First-principles data

YMoO₃ (space group Pnma) (start: r²SCAN) was studied in G0W0 from r²SCAN, where its QP gap Eg from r2SCAN-based G0W0 equals 2.44 eV, its G0W0/r2SCAN lowest spin-allowed direct bandgap equals 2.44 eV, its exchange splitting of the conduction band minimum from G0W0 on top of r2SCAN equals 0.00 eV and its exchange splitting of the valence band maximum from G₀W₀ on top of r²SCAN equals 0.00 eV.